DFT results

Calculations on La$_{3}$Fe$_{2}$N$_{6}$ [I4/mmm, tetragonal] with DFT (r2SCAN) yield a ΔE$_{hull}$ of 109 meV per atom, a cohesive energy of the solid of 5.45 eV per atom, a N(E$_{F}$) of 0.25 per eV per atom, a bare electronic specific heat coefficient γ of 6.5 mJ/(mol K²) and a density ρ of 6.87 g/cc. With DFT (r2SCAN), we obtain for WRe$_{3}$Be$_{8}$ [P3m1, trigonal] a ΔE$_{hull}$ of 0.0 meV per atom, a cohesive energy of the solid of 5.48 eV per atom, a N(E$_{F}$) of 0.24 per eV per atom, a bare electronic specific heat coefficient γ of 6.7 mJ/(mol K²), a density ρ of 11.41 g/cc and a formation energy with SOC of -0.392 eV per atom.